Crystal, Space group, Functional, 50 K vibrational entropy [J/(mol K)], 100 K vibrational entropy [J/(mol K)], 200 K vibrational entropy [J/(mol K)], 298 K vibrational entropy [J/(mol K)], 600 K vibrational entropy [J/(mol K)], 1000 K vibrational entropy [J/(mol K)]
Ca2MnTiO6, "P21/c, No. 14", r2SCAN+U, 5, 31, 105, 174, 324, 446
K2NaRuF6, "P21/c, No. 14", r²SCAN, 33, 100, 213, 295, 457, 582
MnSiN2, "Pna21, No. 33", r²SCAN, 2.0, 11.2, 34.0, 56.0, 110.0, 156.4
Nd3NiAlS7, P63, r²SCAN, 36, 115, 258, 361, 560, 710
Pd2Sn, "Pnma, No. 62", r²SCAN, 18.6, 50.7, 95.4, 123.9, 175.2, 213.3
SrP, "P-62m, No. 189", r2SCAN+rVV10, 6.4, 22.0, 48.2, 66.2, 99.8, 125.0
Na3FeF6, P21/c, r2SCAN+U, 21, 74, 179, 260, 422, 546
Ba3SrIrO6, "R-3c, No. 167", r²SCAN, 30, 94, 210, 298, 475, 613
ordered Cd0.75Zn0.25O, "Pmn21, No. 31", r²SCAN, 7.8, 19.6, 39.4, 55.0, 86.6, 111.4
Sr4Cu2Fe3O8Se2, I4/mmm, r²SCAN, 49, 163, 369, 522, 826, 1062
Zn2InSbO6, "R3, No. 146", r²SCAN, 13, 51, 133, 203, 354, 476
Mg3Cr2Si3O12 garnet, -, r2SCAN+U, 10, 54, 178, 296, 572, 806
CsZnH3, "P21/c, No. 14", r²SCAN, 30.0, 59.0, 96.5, 124.0, 185.0, 240.0
CuGa5O8, "F-43m, No. 216", r²SCAN, 17, 62, 165, 260, 470, 641
BaAg2SiSe2S2, "C2, No. 5", r2SCAN+rVV10, 60.8, 135.2, 240.8, 312.0, 444.8, 545.6
Sr3LaMnCrO8, "Amm2, No. 38", r2SCAN+U, 17, 71, 196, 300, 517, 687
CdAl4O7, "C2/c, No. 15", r²SCAN, 11, 42, 118, 187, 352, 493
Cu3PS4, "Pmn21, No. 31", r²SCAN, 23.2, 72.8, 161.6, 228.0, 358.4, 458.4
Li2TiF6, P42/mnm, r²SCAN, 9.0, 42.3, 121.5, 188.1, 327.6, 437.4
Sr2LaPtO6, "P21/c, No. 14", r²SCAN, 24, 77, 176, 254, 412, 535
AlVW2O8, "P2/c, No. 13", r2SCAN+U, 8, 36, 114, 188, 362, 506
CuMnVS4, "Imma, No. 74", r²SCAN, 11.2, 48.3, 126.7, 186.2, 301.0, 389.2
chalcopyrite BeSiAs2, "I-42d, No. 122", r²SCAN, 6.0, 23.6, 59.6, 89.6, 151.6, 200.8
CdGeN2, Pna21, r²SCAN, 6.4, 22.8, 54.0, 80.4, 138.8, 186.8